DFT results

1. La2O10Te2W in #15: r2SCAN hole mass (at 5° from [101]) 2.1 m_e, hole mass (at 9° from [10−1]) 14 m_e, hole mass (along b) 15 m_e
2. C14H12Cl6Si2 in #2: r2SCAN+rVV10 hole mass (at 18° from b) 4.2 m_e, hole mass (at 17° from [10−1]) 7.6 m_e
3. Cs5PaS5 in #5: r2SCAN+rVV10 hole mass (at 2° from c) 1.5 m_e, hole mass (at 2° from the normal to the bc plane) 20 m_e
4. C8H18N2O9 in #13: r2SCAN+rVV10 hole mass (along b) 21 m_e, hole mass (at 14° from c) 33 m_e
5. C8H12BrN3O3S in #4: r2SCAN+rVV10 hole mass (along a) 2.2 m_e, hole mass (normal to the ab plane) 18 m_e
6. GaGeKSe3 in #63: r2SCAN+rVV10 hole mass (along c) 0.18 m_e, hole mass (along a) 0.42 m_e, hole mass (along b) 0.90 m_e
7. O5PbSe2 in #14: r2SCAN hole mass (along a) 1.0 m_e, hole mass (along b) 2.8 m_e, hole mass (normal to the ab plane) 3.7 m_e
8. AuCl5Cs6 in #12: r2SCAN+rVV10 hole mass (at 5° from [10−1]) 5.0 m_e, hole mass (along b) 22 m_e, hole mass (at 5° from [101]) 24 m_e
9. CoTaO4 in P2/c: r2SCAN+U hole mass (at 14° from the normal to the bc plane) 1.5 m_e, hole mass (along b) 2.4 m_e, hole mass (at 14° from c) 3.3 m_e
10. Br2Cl4K2Pd in #139: r2SCAN+rVV10 hole mass (in the ab plane) 2.0 m_e, hole mass (along c) 0.83 m_e
11. ClCuNbO3 in #2: r2SCAN hole mass (at 2° from a) 1.8 m_e, hole mass (at 10° from b) 15 m_e, hole mass (at 10° from the normal to the ab plane) 41 m_e
12. Cs4O4Os in #87: r2SCAN hole mass (in the ab plane) 30 m_e, hole mass (along c) 46 m_e
13. C13H8N2O5 in #43: r2SCAN+rVV10 hole mass (along c) 24 m_e
14. BaNpO6Tb in #163: r2SCAN hole mass (in the ab plane) 8.2 m_e, hole mass (along c) 2.8 m_e
15. Br8Ge2TlV in #147: r2SCAN+U+rVV10 hole mass (in the ab plane) 2.9 m_e, hole mass (along c) 30 m_e
16. SrSb2F12 in P-1: r2SCAN+rVV10 hole mass (at 4° from the normal to the bc plane) 8.7 m_e, hole mass (at 5° from b) 32 m_e